Simulation summary

| Compound | Symmetry | Case | Theory | Result |
|---|---|---|---|---|
| rhombohedral NaLi2TlF6 (sodium lithium thallium fluoride) | R3 | - | DFT (r2SCAN) | mean Na Bader volume 8.1 Å³; mean Li Bader volume 3.0 Å³; mean Tl Bader volume 15.3 Å³; mean F Bader volume 14.6 Å³ |
| C24H40N2O12 | P-1 | - | r²SCAN+rVV10 shifted to the HSE06 gap | n_∞ 1.66; high-frequency dielectric constant ε_∞ 2.76; 589 nm refractive index 1.69; long-wavelength refractive-index anisotropy 0.212; Δn(589 nm) 0.239; V-number 30 |
| Au3Zn on β-Ga2O3(100) | - | - | DFT (r2SCAN) | interface energy 1.32 J m-2 |
| hexagonal Zr6Pt2P (zirconium platinum phosphide) | P-62m | - | DFT (r2SCAN) | reflectivity (450 nm) 48 %; reflectivity (550 nm) 54 %; reflectivity (633 nm) 61 %; reflectivity (650 nm) 62 % |
| orthorhombic Li2Nd2Ge3 (lithium neodymium germanide) | Cmcm | - | DFT (r2SCAN) | bare conduction-electron plasma energy E_p 2.05 eV; smallest eigenvalue of the unscreened plasma frequency tensor 1.44 eV; energy of the lowest-lying plasmon 14.55 eV; solar-weighted absorptance of an optically thick sample 52 %; visible transmittance T_vis at a film thickness of 10 nm 24 %; width of the hyperbolic region 0.00 eV |
| trigonal Cr2ZrO8 (chromium zirconium oxide) | P-3m1 | - | r²SCAN+rVV10 | per-atom electron population of the occupied Cr(3d) states 3.8; chromium 3d band centre (filled states only, valence band top at zero) -3.73 eV; per-atom electron population of the occupied Zr(4d) states 1.6; zirconium 4d band centre (filled states only, valence band top at zero) -3.25 eV; per-atom electron population of the occupied O(2p) states 4.6; oxygen 2p band centre (filled states only, valence band top at zero) -2.16 eV |
| monoclinic LiCd4F10 (lithium cadmium fluoride) | C2/m | - | r²SCAN shifted to the HSE06 gap | n_∞ 1.62; high-frequency dielectric constant ε_∞ 2.61; 589 nm refractive index 1.65; long-wavelength refractive-index anisotropy 0.186; Δn(589 nm) 0.241; V-number 20 |
| hexagonal ErCuSi (erbium copper silicide) | P6_3/mmc | - | DFT (r2SCAN) | bulk modulus K 105 GPa |
| Ba6Ga5 | Immm | - | DFT (r2SCAN) | mean Ba Bader volume 33.1 Å³; mean Ga Bader volume 42.3 Å³ |
| monoclinic Cr3WTi2C6 (chromium tungsten titanium carbide) | C2/m | uniaxial strain ∥ [010]: -4.5% | AM05 | magnetic moment per atom 0.23 μ_B/atom |
| 3R-Ta2CS2 | R-3m | - | optB86b-vdW | sliding energy barrier 1.67 meV/Å^2; barrier height for layer gliding (at the higher-barrier gap where there are two) 1.67 meV/Å^2 |
| Na3ClF2 | P-3m1 | - | B1WC | calculated minimum direct band gap 5.297 eV |
| tetragonal Co-Pt-Zn compound CoPt12Zn3 | P4/mmm | - | DFT (r2SCAN) | Fermi-level density of states g(E_F) in the presence of SOC 0.84 per eV per atom; cohesive energy per atom with spin-orbit coupling (SOC) 4.71 eV per atom |
| SnTa3Te6 | P63/mcm | - | r²SCAN+rVV10 | ε_2 at 3 eV excluding the intraband (Drude) term 11; ε_2 at 5 eV excluding the intraband (Drude) term 9.6 |
| K5Ba2Te3 | R3m | - | r²SCAN+rVV10 | formation enthalpy -1.11 eV per atom |
| orthorhombic La2GeSb | Cmcm | - | r²SCAN+rVV10 | cell volume per atom 31.1 Å^3/atom |